Simulation summary

Crystal	Symmetry	Method	Volume scaling exponent of the magnetic moment	Bulk modulus [GPa]
La6Fe13Sn	I4/mcm	DFT (r2SCAN)	0.58	63.4
V2Rh3Pt3	P-6m2	DFT (r2SCAN)	13.3	263